LaCuO<sub>2</sub> (lanthanum copper oxide) (C2/m, no. 12)
functional: r²SCAN
unit-cell volume: 144.6 Å³
number of formula units Z: 2

Hf4Pt4ZnHg3 (P-1)
functional: r²SCAN
unit-cell volume: 220.5 Å³
number of atoms in the cell: 12
volume per atom: 18.38 Å³

CuBi<sub>2</sub>PbO<sub>6</sub> (copper bismuth lead oxide) (R3, no. 146)
functional: GGA-PBEsol
unit cell volume (hexagonal axes, Z = 6): 831.2 Å³

K<sub>2</sub>PdCl<sub>4</sub> (potassium tetrachloropalladate) (P4/mmm, no. 123)
functional: GGA-PBEsol
unit cell volume: 199.7 Å³
number of atoms in the cell: 7

Ti3Sb (Pm-3m)
functional: r²SCAN
volume of the unit cell: 71.21 Å³
number of atoms in the cell: 4

WO3 (P-421m)
functional: revPBE
cell volume V: 232.9 Å³
number of formula units Z: 4
volume per atom: 14.55 Å³

ordered Mg<sub>0.25</sub>Cd<sub>0.75</sub>Po (P-43m, no. 215)
functional: HSE
cell volume (8 atoms): 304.9 Å³

InBPAs (Pmm2)
functional: PET-OMat-S (machine-learned potential)
cell volume: 77.24 Å³
number of formula units Z: 1
volume per atom: 19.31 Å³

Hg<sub>3</sub>Mg<sub>3</sub>S<sub>4</sub>Te<sub>2</sub> (P3m1, no. 156)
functional: r²SCAN+SOC
unit cell volume: 330.6 Å³
number of atoms in the cell: 12
volume per atom: 27.55 Å³

intermetallic Pt<sub>2</sub>Al<sub>3</sub> (P-3m1, no. 164)
functional: GGA-PBEsol
cell volume V (Z = 1): 79.19 Å³

ordered BaZr<sub>0.25</sub>Ti<sub>0.75</sub>O<sub>3</sub> (Im-3m, no. 229)
functional: PET-MAD-S 1.6+D3(BJ) (machine-learned potential)
conventional cell volume: 525.1 Å³
number of atoms in the cell: 40

Ba<sub>2</sub>GeSi (Amm2, no. 38)
functional: r²SCAN
conventional cell volume: 518.1 Å³
number of formula units Z: 4

CsCl-type AlIr
functional: vdW-DF-cx
unit cell volume: 27.13 Å³
number of atoms in the cell: 2

Ti2NbMoC4 (P2/m)
functional: r²SCAN
unit cell volume: 83.67 Å³
number of atoms in the cell: 8

Tm<sub>2</sub>Cr<sub>2</sub>C<sub>3</sub> (thulium chromium carbide) (C2/m, no. 12)
functional: r²SCAN
unit-cell volume (14 atoms): 181.3 Å³
volume per atom: 12.95 Å³

CO2-III (Cmce)
functional: DFT-LDA
unit cell volume: 146.8 Å³
number of formula units Z: 4

NaH (Fm-3m)
functional: rev-vdW-DF2
cell volume: 111.3 Å³
number of atoms in the cell: 8

Mo<sub>3</sub>PdSe<sub>8</sub> (molybdenum palladium selenide) (R-3, no. 148)
functional: r²SCAN
volume of the unit cell (hexagonal axes, 36 atoms): 726.8 Å³

Ca8Rh2Ga (Cm)
functional: r²SCAN
unit cell volume (Z = 2): 654.9 Å³

CHf<sub>5</sub>N<sub>4</sub> (I4/m, no. 87)
functional: GGA-PBE
unit cell volume: 236.8 Å³
number of formula units Z: 2

Cu<sub>4</sub>Ge<sub>2</sub>S<sub>4</sub>Se<sub>3</sub>TeZn<sub>2</sub> (P1, no. 1)
functional: HSE
volume of the conventional unit cell: 336.5 Å³
number of formula units Z: 1
volume per atom: 21.03 Å³

Sm<sub>2</sub>FeGe<sub>4</sub> (samarium iron germanide) (Amm2, no. 38)
functional: GGA-PBEsol
volume of the unit cell: 271.2 Å³
number of atoms in the cell: 14
volume per atom: 19.37 Å³

CoPtNi2Si4 (Pm)
functional: GFN1-xTB (tight binding)
remark: doubtful: it relaxed to a cell whose proportions differ from the given one's by over 8%
cell volume: 111.8 Å³
number of formula units Z: 1
volume per atom: 13.97 Å³

intermetallic TaW<sub>5</sub>Ti (Fmm2, no. 42)
functional: MACE-MPA-0 (machine-learned potential)
volume of the unit cell: 459.4 Å³
number of formula units Z: 4